Calculated properties

## SrAgIn2Ge (I4mm)
HSE06 results
remark: without LO-TO splitting
highest optical phonon frequency at Γ: 201 cm⁻¹

## Sr$_{6}$AlMo$_{3}$O$_{14}$ (C2)
r2SCAN+U shifted to the HSE06 gap results
computed blueshift of the absorption onset from the bandgap: 0.11 eV
direct absorption edge (α = 10 μm⁻¹): 1.45 eV
ideal solar cell efficiency η (thickness L = 0.5 μm, direct absorption): 30.0 %

## Sr3LaO4 (P4/mmm), (110) surface
r2SCAN+rVV10 results
surface energy: 0.7 J/m²

## VWO$_{4}$ (Cmmm)
r2SCAN+U results
magnetization M: 0.5 μ_B/atom